r2SCAN gives CaMg4S5 in C2/m an effective mass of electrons of 0.56 m_0.
r2SCAN predicts that Ba2 Cu3 Na1 O6 in Fmmm, orthorhombic has an effective mass of electrons of 1.60 m_0.
r²SCAN+rVV10 gives C20H28MgNa2O26 in C2/m, monoclinic an effective mass of electrons of 6.20 m_0.
r²SCAN+U+rVV10 gives Cl3 F1 Mn2 in C2/m, monoclinic an effective mass of electrons of 2.50 m_0.
optB88-vdW gives NaAlH4 in Cmcm an effective mass of electrons of 0.84 m_0.
MS1 gives Mg1 N2 Sn1 in I-42d, tetragonal an effective mass of electrons of 0.15 m_0.
r²SCAN+rVV10 predicts that Ag2 Ba1 Se2 Si1 Te2 in Fmm2, orthorhombic has an effective mass of electrons of 0.20 m_0.
r²SCAN+rVV10 gives Br2 Yb1 in Pnnm, orthorhombic an effective mass of electrons of 0.43 m_0.
r²SCAN+U gives Co3F8·2H2O in P-1, triclinic an effective mass of electrons of 23.00 m_0.
r2SCAN gives Na2YBiO4 in P2/m an effective mass of electrons of 0.49 m_0.
HSE03 predicts that BeMg3S4 in I-42m (on the lattice of BeCd3S4) has an effective mass of electrons of 0.26 m_0.
r2SCAN predicts that Ag1 Mo2 O8 Sc1 in P-3m1, trigonal has an effective mass of electrons of 2.20 m_0.
r²SCAN+rVV10 gives Br6 K2 Ru1 in C2/m, monoclinic an effective mass of electrons of 9.20 m_0.
r²SCAN+U predicts that Bi1 Co1 O5 V1 in P-1, triclinic has an effective mass of electrons of 5.20 m_0.
r²SCAN+rVV10 gives C14H16O3 in P21/m an effective mass of electrons of 12.00 m_0.
r2SCAN predicts that C1 F2 Gd2 in P-3m1, trigonal has an effective mass of electrons of 0.67 m_0.
r2SCAN gives Ge2 H1 N3 in Cmc2_1, orthorhombic an effective mass of electrons of 0.31 m_0.
TM predicts that MgCd6ZnS8 in P-42m (at 1 GPa) has an effective mass of electrons of 0.17 m_0.
AM05 predicts that In2 Pb1 S5 in P1, triclinic (with the lattice vectors of In2SnS5) has an effective mass of electrons of 0.32 m_0.
LDA predicts that F3 H3 Mo1 in R3m, rhombohedral (pressure: 4 GPa) has an effective mass of electrons of 2.52 m_0.
r2SCAN gives α-BaZrF6 an effective mass of electrons of 7.40 m_0.
r2SCAN gives X2-Lu2SiO5 in C2/c, monoclinic an effective mass of electrons of 0.48 m_0.
r²SCAN+U predicts that La2 Ni1 O6 Rh1 in P2_1/c, monoclinic has an effective mass of electrons of 14.00 m_0.
rev-vdW-DF2 gives Ge1 Li2 Pb1 Se4 in I-42m, tetragonal (remark: doubtful) an effective mass of electrons of 0.36 m_0.
r²SCAN+U gives BaSr2Cr2O8 in C2 an effective mass of electrons of 8.80 m_0.
r²SCAN+rVV10 predicts that C17H15BrO3 in P-1, triclinic has an effective mass of electrons of 25.00 m_0.
r2SCAN gives Ca5 N6 Sn2 in C2/m, monoclinic an effective mass of electrons of 0.32 m_0.
LDA predicts that an atomically thin sheet of Bi1 Sb3 Se1 Te5 in Cm, monoclinic (layer count 2) has an effective mass of electrons of 0.09 m_0.
MS0 predicts that Al1 Ga5 In2 P8 in P3m1, trigonal has an effective mass of electrons of 0.20 m_0.
r2SCAN gives B1 Cu2 H2 Li1 O10 P2 in C2/c, monoclinic an effective mass of electrons of 9.20 m_0.
r2SCAN predicts that Al1 Ca3 Na3 P4 in P6_3mc, hexagonal has an effective mass of electrons of 0.49 m_0.
r²SCAN+rVV10 gives Al2 Ba1 Se2 Te2 in Cccm, orthorhombic an effective mass of electrons of 0.45 m_0.